DFT results

With r²SCAN, we obtain for Cu2SrBaAs4 (Amm2) an interband contribution to ε2 at 3 eV of 10 and an interband contribution to ε2 at 5 eV of 7.8.

With r2SCAN+rVV10, we obtain for PmPo (Fm-3m) a Pm 5d partial density of states at the Fermi level per eV per Pm atom of 1.05 and a Po 6p partial density of states at the Fermi level per eV per Po atom of 0.087.

Calculations on WGdRaKO6 (F-43m) with r²SCAN yield a net magnetization of 0.70 μB/atom.

With r2SCAN shifted to the HSE06 gap, we obtain for triclinic calcium arsenate fluoride apatite a refractive index at 589 nm nearly normal to the bc plane of 1.72, a refractive index at 589 nm in a direction 7° from the b axis of 1.73 and a n (λ = 589 nm, E nearly ⊥ ab) of 1.74.